NiRh3Ir (P-1, #2) by DFT (r2SCAN) => Ni local moment 0.78 μB, Ir local moment 0.08 μB
Y6PtCu5 (Cmmm, #65) by DFT (r2SCAN) => volume-normalized absorption cross section of a small nanosphere in water (400–700 nm) 30 μm²/μm³, volume-normalized absorption cross section of a small nanosphere in water (700–1350 nm) 6.2 μm²/μm³
K3(SeO4)F (I4/mcm, #140), Sm dopant on a K site (SmK), 8h site at (0.19, 0.69, 0) by r2SCAN with HSE06 band edges (remark: further charges may be stable; 4f levels left out) => (0/2+) charge transition level above the VBM 3.95 eV, (0/2+) charge transition level below the CBM 2.27 eV
Ti2Fe3Si (P63/mmc, #194) by DFT (r2SCAN) => electric field gradient Vzz at Ti -1.32 ×10²¹ V/m², EFG asymmetry (Ti) 0.00, Ti quadrupolar coupling constant CQ (absolute value) 7.91 MHz, frequency of the uppermost Ti NQR line 1.69 MHz, electric field gradient Vzz at Fe -5.13 ×10²¹ V/m², EFG asymmetry (Fe) 0.11